Calculated properties

radium technetium hydride RaTcH9 (P63/mmc, No. 194) by r²SCAN -> nearest-neighbour Tc–H distance 1.64 Å, nearest-neighbour Ra–H distance 2.86 Å
Bi4(Te2O10)(IO3)2Cl2 (Cc, No. 9) by r²SCAN -> nearest-neighbour I–O distance 1.80 Å, nearest-neighbour Te–O distance 1.89 Å, nearest-neighbour Bi–O distance 2.22 Å, nearest-neighbour Bi–Cl distance 2.81 Å